Computed values

CaPdO$_3$ (calcium palladium oxide) (space group Imma) was studied in r2SCAN meta-GGA, where its energy above the hull (EAH) equals 86 meV atom⁻¹, its atomisation energy per atom equals 4.55 eV per atom and its mass per unit volume equals 5.58 g/cm^3.

Within r2SCAN meta-GGA, TaNiPdPt intermetallic (space group I$\bar{4}$m2) is found to have a resistivity–mean free path product along the worst axis of 16.4 ×10⁻¹⁶ Ω m².

Within r²SCAN+rVV10, Ca$_2$ZnSb (calcium zinc antimonide) (space group Amm2) is found to have a heat of formation of -0.78 eV per atom.

chalcopyrite ZnGeAs2 (space group I-42d) (start: r²SCAN, carriers: holes) was studied in G0W0@r²SCAN, with spin-orbit coupling where it matters, at 300 K, where its hole DOS effective mass (G0W0) equals 0.33 m0.

Within r2SCAN meta-GGA, Sr2Al7Si (space group P-4m2) is found to have a heat of formation of -0.23 eV per atom.

BiMnS2Cl (space group Pnma) was studied in r2SCAN meta-GGA, where its bulk modulus B$_0$ equals 41 GPa.

YIr2Si2 (space group I4/mmm) was studied in r2SCAN meta-GGA, where its C$_{11}$ equals 337 GPa, its C$_{12}$ equals 146 GPa, its C$_{13}$ equals 104 GPa, its C$_{33}$ equals 312 GPa, its C$_{44}$ equals 109 GPa and its C$_{66}$ equals 156 GPa.

NbO(PO4) (space group Pna21) was studied in r2SCAN meta-GGA, where its P$_{sp}$ equals 0.8 μC cm⁻², its upper-bound estimate of the polarization reversal barrier E$_b$ equals 0.2 meV atom⁻¹, its upper limit on the depth of the polar energy well equals 0.2 meV atom⁻¹ and its energy of the nonpolar reference structure relative to the polar phase equals 0.2 meV atom⁻¹.